AlGeSe (space group R-3m) by r2SCAN+rVV10 -> Λ at κ_cum/κL = 0.5 (r2SCAN phonon BTE, 300 K) 120.9 nm, Γ_4ph/Γ_total of heat-carrying phonons at room temperature (r2SCAN, BTE) 8.2 %
DyMg2Cu9 (space group P6_3/mmc, no. 194) by r2SCAN -> Vzz(Mg) 0.03 ×10²¹ V/m²
CaTa2O(P4O13)(P2O7) (space group C2/m, no. 12), Ta_Ca, defect formation energy minimized over growth conditions by r2SCAN with HSE06 band edges (remark: further charges may be stable) -> ΔHf (EF = E_VBM + Eg/2) -2.06 eV
Al4TiO8 (space group C2/m, no. 12), Ga_Ti by r2SCAN with HSE06 band edges (remark: further charges may be stable) -> (-/0) CTL above the VBM 1.60 eV, (-/0) CTL below the CBM 2.57 eV
calcite-type aluminum orthoborate by TPSS -> conduction-band effective mass 0.96 m_e
BaAs2S4 (space group Cc) by r2SCAN+rVV10 -> calculated band gap 2.19 eV
ordered Hf0.75Zr0.25 (space group Imm2, no. 44) by r2SCAN -> density of states at the Fermi level 0.65 per eV per atom
K2CdUS4 (space group P2/m) by r2SCAN+rVV10 shifted to the HSE06 gap -> index of refraction at 589 nm for light polarized 32° from the c-axis 2.12, principal refractive index at 589 nm (14° from a) 2.25, refractive index n along [010] at λ = 589 nm 2.39
YLuV2Se8 (space group I-4) by r2SCAN+SOC -> calculated direct band gap 0.264 eV
FrZnCmSe3 (space group Cmcm, no. 63) by r2SCAN+rVV10 -> hull distance 0.0 meV/atom, density 6.84 g/cm³, net magnetic moment 0.00 μB per formula unit, heat of formation with spin-orbit effects included -1.557 eV atom⁻¹
KInSe2 (space group C2/c, no. 15) by r2SCAN+rVV10 -> minimum In–Se interatomic distance 2.57 Å, minimum K–Se interatomic distance 3.26 Å
NbCo4Ag (space group F-43m, no. 216) by PBEsol -> GH 96.49 GPa, polycrystalline Young's modulus (Hill) 251.6 GPa, second-order elastic constant C11 327.8 GPa, second-order elastic constant C12 156.9 GPa, second-order elastic constant C44 104.7 GPa, ν (Hill average) 0.304
KNiScCl6 (space group P312, no. 149) by r2SCAN+U+rVV10 -> ab-plane effective electron mass 16 m_e, electron effective mass along c 22 m_e
Sr4GeBr4 (space group C2/m, no. 12) by r2SCAN -> bulk modulus B0 17 GPa
GaCrO3 (space group C2/c, no. 15) by r2SCAN+U -> hull distance 1 meV/atom, density 5.35 g/cm³
Hf6MnZn5 (space group Immm) by r2SCAN -> absorptive part of the interband relative permittivity at 0.5 eV 27, absorptive part of the interband relative permittivity at 0.75 eV 22, absorptive part of the interband relative permittivity at 1 eV 30, absorptive part of the interband relative permittivity at 1.25 eV 31, absorptive part of the interband relative permittivity at 1.5 eV 31, absorptive part of the interband relative permittivity at 2 eV 27
Tl4O3 (space group P2_1/m, no. 11) by r2SCAN -> V/N 20.5 Å³ per atom
Sr3Pt2Au2Ge4 (space group Immm, no. 71) by r2SCAN -> resistivity–mean free path product along the worst axis 69.8 ×10⁻¹⁶ Ω m²
ordered Hg0.25Cd0.75Te (space group P-43m, no. 215), H_i by r2SCAN+rVV10 with HSE06 band edges (remark: further charges may be stable) -> (-/+) CTL above the VBM 1.08 eV, (-/+) CTL below the CBM 0.04 eV
Zr2MoIn (space group P4/mmm, no. 123) by r2SCAN -> gravimetric H2 uptake in the first step 0.13 %
VCo3Al2 (space group P4/mmm, no. 123), -2.4% strain applied along the [001] axis by HSE06 (remark: doubtful) -> V/N 11.9 Å³ per atom
Ta5Ge3 (space group I4/mcm, no. 140), 300 K by r2SCAN -> cutoff frequency for 50% of the phonon heat transport 63 1/cm, cutoff frequency for 90% of the phonon heat transport 120 1/cm
Hf4MnGa (space group P4/mcc, no. 124) by PBEsol -> V/N 18.5 Å³ per atom
ZnSe (space group P63mc), on the lattice of ZnS by r2SCAN -> conduction-band effective mass 0.15 m_e [experiment: unstrained ZnSe (zincblende, F-43m): electron mass 0.14 m_e]